According to DFT-r2SCAN, SnPbAuI7 (P1) has a cell volume V (10 atoms) of 408.1 Å³. According to r²SCAN+rVV10, black orthorhombic CsPbI3 has a cell volume V of 939.0 Å³ and a number of formula units Z of 4. According to DFT-r2SCAN, TiNb2 (P6_3/mmc) has a cell volume V (12 atoms) of 222.1 Å³. According to DFT-PBE, cubic VC has a cell volume V (Z = 4) of 71.88 Å³. According to DFT-PBEsol, ordered MgGa0.5Al1.5O4 (Cm) has a cell volume V of 281.7 Å³, a number of atoms in the cell of 28 and a volume per atom of 10.06 Å³. According to r²SCAN+rVV10, Na2CaS2 (Pbcn) has a cell volume V of 498.2 Å³ and a number of atoms in the cell of 20. According to DFT-r2SCAN, ScZrRhSi2 (C2/m) has a cell volume V of 336.0 Å³ and a number of atoms in the cell of 20. At the LAK level, ZrRhAgSn (F-43m) shows a cell volume V (Z = 4) of 305.6 Å³.